Simulation summary

Within r²SCAN, monoclinic LaCu₆ is found to have an average Bader charge of La of 1.46 e and an average Bader charge of Cu of -0.24 e.
Within r²SCAN, Sc₂HfZrP₄ (space group P2/m, #10) is found to have a real permittivity ε′ at 633 nm of 5.2 and an ε″(633 nm) of 7.9.
CaNb₂O(P₄O₁₃)(P₂O₇) (space group C2/m, #12) was studied in r²SCAN, where its average QTAIM atomic volume of Ca equals 12.2 Å3, its average QTAIM atomic volume of Nb equals 9.0 Å3, its average QTAIM atomic volume of P equals 2.8 Å3 and its average QTAIM atomic volume of O equals 17.3 Å3.
Within PET-MAD-S 1.6 (machine-learned potential), ZrHfIr₆ (space group P4/mmm, #123) is found to have a lowest zone-centre optic mode frequency (negative when imaginary) of 105.7 1/cm.
Within r²SCAN, a complex of phosphorus-site sulfur and phosphorus-site tellurium in zincblende gallium phosphide (remark: the host may rearrange around S_P–Te_P(0)) is found to have a metastable (+/0) CTL above the VBM of 1.16 eV.
Y₃Cu₈In (space group R3m, #160) was studied in r²SCAN, where its density of states at the Fermi level equals 0.48 per eV per atom.
Within r²SCAN, MgZr₂Ta (space group Cmmm, #65) is found to have a minimum zirconium–tantalum bond distance d_min of 2.93 Å and a Mg–Mg nearest-neighbor distance of 3.00 Å.
InGa4AlSb6 (space group P3m1) was studied in SOGGA, where its lowest zone-centre optic mode frequency (negative when imaginary) equals 25.29 1/cm.